compound; symmetry; method; efficiency of a flat lens's zone at 532 nm [%]
YAlS3; Pnma; Meep, on r2SCAN+rVV10 with the gap of HSE06; 72